Computed values

* tetragonal InAl<sub>3</sub>Sb<sub>4</sub> [P-4m2]: PET-MAD-S 1.6 (machine-learned potential) unit-cell volume 246.5 Å³, number of atoms in the cell 8
* MgZrTiO5 [Cmc21]: rigid-ion Morse (force field) unit cell volume (Z = 4) 407.1 Å³
* orthorhombic SrHOI [Pnma]: MACE-MPA-0 (machine-learned potential) cell volume V (Z = 4) 378.8 Å³
* trigonal CuInO<sub>2</sub> [P3m1]: PET-OMAD-S (machine-learned potential) cell volume V 54.41 Å³, number of atoms in the cell 4
* Pb2HgSSe2 [Cmc21]: MACE-MPA-0 (machine-learned potential) cell volume V 699.9 Å³, number of atoms in the cell 24
* orthorhombic CaSeO<sub>4</sub> [Cmce]: r2SCAN meta-GGA cell volume V (Z = 8) 662.4 Å³
* orthorhombic La<sub>3</sub>InTe<sub>6</sub> [Pnnm]: r2SCAN meta-GGA cell volume V (Z = 4) 1348 Å³
* monoclinic MoP<sub>2</sub>O<sub>7</sub> [P2<sub>1</sub>]: r2SCAN+U conventional cell volume (20 atoms) 276.0 Å³
* orthorhombic YNiO<sub>3</sub> [Pnma]: DFT (PBE) volume of the unit cell (Z = 4) 215.4 Å³, volume per atom 10.77 Å³
* triclinic Cu<sub>2</sub>FeF<sub>6</sub> [P-1]: r2SCAN+U unit cell volume 210.6 Å³, number of atoms in the cell 18, volume per atom 11.70 Å³
* orthorhombic NaLaTa<sub>2</sub>O<sub>7</sub> [Ima2]: r2SCAN meta-GGA volume of the unit cell 586.5 Å³, number of formula units Z 4
* orthorhombic In<sub>2</sub>Ge<sub>2</sub>Ga<sub>2</sub>Te<sub>5</sub>Se [Amm2]: r2SCAN meta-GGA volume of the conventional unit cell 660.1 Å³, number of atoms in the cell 24, volume per atom 27.50 Å³